Computed values

Q: What does r2SCAN+U give for Ba3Fe2WO9 (space group P63/mmc)?
A: The cell volume V is 407.1 Å³ and the number of formula units Z is 2.

Q: What does r2SCAN+U give for Fe₂O₅Rb₂ (space group C2/m)?
A: The volume of the unit cell (18 atoms) is 270.0 Å³.

Task: estimate the r2SCAN+U+rVV10 result for I₆NbTi (space group C2/m).
Answer: cell volume (32 atoms) 1182 Å³ and volume per atom 36.94 Å³

Q: What does DFT (PBEsol) give for Ga2AlN2As (space group P3m1)?
A: The cell volume V is 87.05 Å³ and the number of formula units Z is 1.

Q: What does DFT (r2SCAN) give for Ba₇Ho₂O₂₄Ti₇ (space group R3)?
A: The unit cell volume (hexagonal axes, Z = 3) is 1596 Å³.

Q: What does SevenNet-0 (machine-learned potential) give for Ba₂O₆TaTi (space group Fm-3m)?
A: The cell volume (Z = 4) is 548.7 Å³ and the volume per atom is 13.72 Å³.

Q: What does DFT (PBEsol) give for CaSe₄Sn₃ (space group Cmmm)?
A: The volume of the unit cell is 421.8 Å³ and the number of atoms in the cell is 16.

Q: What does DFT (r2SCAN) give for LaLuN₂ (space group P4/mmm)?
A: The unit cell volume is 64.33 Å³ and the number of formula units Z is 1.

Task: estimate the PET-OMat-S+D3(BJ) (machine-learned potential) result for BeCdSeTe (space group Pmm2).
Answer: unit cell volume 99.31 Å³ and number of atoms in the cell 4

Task: estimate the PET-MAD-S 1.6 (machine-learned potential) result for LiCaAlF6 (space group P312).
Answer: volume of the unit cell (9 atoms) 104.2 Å³

Q: What does DFT (PBE) give for Hf3TiO8 (space group I-42m)?
A: The cell volume V is 268.4 Å³ and the number of atoms in the cell is 24.

Q: What does DFT (r2SCAN) give for GaNTi₂ (space group P6₃/mmc)?
A: The unit-cell volume is 103.1 Å³ and the number of formula units Z is 2.

Task: estimate the hybrid DFT (HSE06) result for Co₄Fe₅Ge₃O₁₆ (space group C2).
Answer: unit cell volume 585.8 Å³, number of atoms in the cell 56 and volume per atom 10.46 Å³

Q: What does DFT (PBEsol) give for barium disulfide (space group I4/mcm)?
A: The volume of the conventional unit cell (Z = 4) is 317.3 Å³.

Task: estimate the DFT (r2SCAN) result for Hf₃Ir₄Mg (space group R-3m).
Answer: cell volume V (hexagonal axes) 406.8 Å³ and number of atoms in the cell 24

Q: What does r2SCAN+rVV10 give for F₄GeZn (space group C2/c)?
A: The unit cell volume (24 atoms) is 326.9 Å³.